DFT results

We ran r²SCAN+U on the (010) surface of BiMnO(PO4) [P21/c] (ending in O over O, from the bulk band edges) and found that its surface EA is 3.46 eV.
When the (11-1) surface of CaNiH3BP2O10 [C2/c] (ending in O (out of HO) over O, from the bulk band edges) is calculated with r²SCAN+U, the surface EA is 2.25 eV.
We ran DFT-HSE06 on the (100) Sc<sub>2</sub>GeS<sub>4</sub> surface [Pnma] (terminated by S over Ge, from the bulk band edges) and found that its surface EA is 3.73 eV.
When the (001) surface of BaHfN2 [P4/nmm] (ending in Ba over N, from the bulk band edges) is calculated with DFT-HSE06, the surface EA is 0.12 eV.
We ran DFT-HSE06 on the (110) surface of MnSe2O5 [C2/c] (ending in Se over O, from the bulk band edges) and found that its surface EA is 2.14 eV.
When the (111) SrAg<sub>2</sub>V<sub>4</sub>O<sub>12</sub> surface [P4/nbm] (terminated by 2 O (out of 3 O) over half a plane of Ag, 2 O, O (out of 3 O) and 4 V, from the bulk band edges) is calculated with DFT-r2SCAN, the surface EA is 4.73 eV.
We ran r²SCAN+U on the (101) beta-BaVSi<sub>2</sub>O<sub>7</sub> surface (terminated by O over O and V, from the bulk band edges) and found that its surface EA is 4.06 eV.
We ran DFT-HSE06 on a (10-2)-oriented WGaSr2O6 surface [P21/c] (a half layer of Ga termination above O, from the bulk band edges) and found that its surface EA is 2.36 eV.
We ran DFT-HSE06 on the (111) MnV<sub>4</sub>Se<sub>8</sub> surface [F-43m] (terminated by Mn over Se, from the bulk band edges) and found that its surface EA is 5.19 eV.
We ran DFT-r2SCAN on the (12-2) surface of Li2CuW2O8 [P-1] (ending in O (out of LiO4) over LiO4, CuW2, LiO3 (out of LiO4) and LiO4, from the bulk band edges) and found that its surface EA is 6.36 eV.
When the (001) Sr<sub>2</sub>Pb surface [Pnma] (slab thickness = 5.0 Å) is calculated with DFT (LDA), the surface EA is 0.87 eV.
When the (10-10) LiClO<sub>4</sub>·3H<sub>2</sub>O surface [P6<sub>3</sub>mc] (terminated by half a plane of Li over 2 H, from the bulk band edges) is calculated with DFT-HSE06, the surface EA is 1.05 eV.
We ran r²SCAN+rVV10 on the (01-120) CdAl<sub>4</sub>Sb<sub>4</sub>S surface [R3m] (terminated by CdS over Al<sub>4</sub>Sb<sub>4</sub>, from the bulk band edges) and found that its surface EA is 4.17 eV.
When the (11-20) ordered Hf<sub>0.5</sub>Ti<sub>0.5</sub>NiSi surface [R3m] (slab thickness = 4.0 Å) is calculated with DFT-PBEsol, the surface EA is 3.87 eV.
When the (11-20) Mn<sub>3</sub>WO<sub>6</sub> surface [R-3] (terminated by half a plane of Mn over 2 O, from the bulk band edges) is calculated with DFT-HSE06, the surface EA is 2.08 eV.
When the (001) K<sub>2</sub>Y<sub>4</sub>Cu<sub>4</sub>Se<sub>9</sub> surface [C2/m] (terminated by Se over Y, from the bulk band edges) is calculated with DFT-HSE06, the surface EA is 3.95 eV.
When the (11-20) LiBa<sub>2</sub>CuP<sub>2</sub> surface [P-6m2] (slab thickness = 8.6 Å) is calculated with WC, the surface EA is 1.52 eV.
We ran DFT-HSE06 on the (10-10) La<sub>6</sub>ZnGe<sub>2</sub>S<sub>14</sub> surface [P3] (terminated by half a plane of Zn over S, from the bulk band edges) and found that its surface EA is 2.87 eV.
We ran DFT-r2SCAN on the (001) YSeO<sub>3</sub>F surface [P2<sub>1</sub>/c] (slab thickness = 10.6 Å) and found that its surface EA is 3.12 eV.
We ran DFT-HSE06 on the (110) surface of K-phase YSiO2N [C2/c] (ending in N over Si, from the bulk band edges) and found that its surface EA is 0.88 eV.
When the (11-20) CsYbS<sub>2</sub> surface [R-3m] (slab thickness = 4.0 Å) is calculated with DFT-PBEsol (remark: 4f levels left out), the surface EA is 2.19 eV.
We ran DFT-r2SCAN on the (311) half-Heusler TaCoSn surface (terminated by Co over Ta, from the bulk band edges) and found that its surface EA is 3.22 eV.
When the (100) surface of YIrO4 [P21/c] (ending in O over Y, O and IrO, from the bulk band edges) is calculated with DFT-HSE06, the surface EA is 4.06 eV.
We ran r²SCAN+rVV10 on the (110) Ba<sub>4</sub>P<sub>2</sub>O surface [Cmce] (terminated by half a plane of O over P, from the bulk band edges) and found that its surface EA is 1.87 eV.